Simulation summary

1. Sn2Ge4Te7 (space group R-3m): r2SCAN+rVV10 electron occupation of the 5s subshell per tellurium atom 1.8, Te 5s-band center vs. EF (occupied states) -11.28 eV, electron occupation of the 5p subshell per tellurium atom 4.1, Te 5p-band center vs. EF (occupied states) -2.88 eV
2. Ce2Ni12As7 (space group P-6): r²SCAN electron occupation of the 5d subshell per cerium atom 2.6, Ce 5d-band center vs. EF (occupied states) -3.27 eV, electron occupation of the 4f subshell per cerium atom 1.1, Ce 4f-band center vs. EF (occupied states) -0.54 eV, electron occupation of the 3d subshell per nickel atom 8.9, Ni 3d-band center vs. EF (occupied states) -2.05 eV
3. CsK2Mo3F12 (space group R-3m): r2SCAN+U electron occupation of the 5p subshell per cesium atom 6.0, normalized first moment of the occupied Cs 5p projected density of states about the VBM -6.64 eV, electron occupation of the 3p subshell per potassium atom 6.0, normalized first moment of the occupied K 3p projected density of states about the VBM -12.55 eV, electron occupation of the 4d subshell per molybdenum atom 3.8, normalized first moment of the occupied Mo 4d projected density of states about the VBM -2.73 eV
4. In8Bi (space group I4/mmm): r²SCAN electron occupation of the 5s subshell per indium atom 1.4, In 5s-band center vs. EF (occupied states) -4.47 eV, electron occupation of the 5p subshell per indium atom 1.7, In 5p-band center vs. EF (occupied states) -3.52 eV, electron occupation of the 6s subshell per bismuth atom 1.8, Bi 6s-band center vs. EF (occupied states) -10.65 eV
5. Au2In3Ga (space group P-4m2): r²SCAN electron occupation of the 5d subshell per gold atom 9.5, Au 5d-band center vs. EF (occupied states) -5.40 eV, electron occupation of the 5s subshell per indium atom 1.2, In 5s-band center vs. EF (occupied states) -5.64 eV, electron occupation of the 5p subshell per indium atom 2.0, In 5p-band center vs. EF (occupied states) -3.74 eV
6. BaNb4O5F (space group P4/mmm): r²SCAN electron occupation of the 5p subshell per barium atom 5.9, Ba 5p-band center vs. EF (occupied states) -14.56 eV, electron occupation of the 4d subshell per niobium atom 3.5, Nb 4d-band center vs. EF (occupied states) -3.63 eV, electron occupation of the 2p subshell per oxygen atom 4.9, O 2p-band center vs. EF (occupied states) -6.23 eV
7. Ag2WO2F4 (space group Pbcn): r²SCAN electron occupation of the 2p subshell per fluorine atom 5.6, normalized first moment of the occupied F 2p projected density of states about the VBM -4.54 eV
8. C14H10N2O (space group P21): r2SCAN+rVV10 electron occupation of the 2p subshell per carbon atom 2.7, normalized first moment of the occupied C 2p projected density of states about the VBM -5.10 eV, electron occupation of the 1s subshell per hydrogen atom 0.7, normalized first moment of the occupied H 1s projected density of states about the VBM -6.17 eV, electron occupation of the 2p subshell per oxygen atom 4.6, normalized first moment of the occupied O 2p projected density of states about the VBM -4.86 eV
9. C12H12BIN8Pb (space group P-1): r2SCAN+rVV10 electron occupation of the 2p subshell per carbon atom 2.7, normalized first moment of the occupied C 2p projected density of states about the VBM -5.37 eV, electron occupation of the 2p subshell per nitrogen atom 3.6, normalized first moment of the occupied N 2p projected density of states about the VBM -5.33 eV, electron occupation of the 1s subshell per hydrogen atom 0.7, normalized first moment of the occupied H 1s projected density of states about the VBM -7.04 eV
10. AgTe2S4 (space group C2/m): r2SCAN+rVV10 electron occupation of the 4d subshell per silver atom 9.8, Ag 4d-band center vs. EF (occupied states) -3.87 eV, electron occupation of the 5s subshell per tellurium atom 2.0, Te 5s-band center vs. EF (occupied states) -11.40 eV, electron occupation of the 5p subshell per tellurium atom 3.1, electron occupation of the 3p subshell per sulfur atom 4.6
11. Rh5Al2As (space group Pbam): r²SCAN electron occupation of the 4p subshell per arsenic atom 3.3, As 4p-band center vs. EF (occupied states) -5.55 eV
12. Rh4PdAl5 (space group P4/mmm): r²SCAN electron occupation of the 4d subshell per rhodium atom 8.5, Rh 4d-band center vs. EF (occupied states) -3.43 eV, electron occupation of the 4d subshell per palladium atom 9.4, Pd 4d-band center vs. EF (occupied states) -4.15 eV, electron occupation of the 3p subshell per aluminum atom 2.1, Al 3p-band center vs. EF (occupied states) -4.67 eV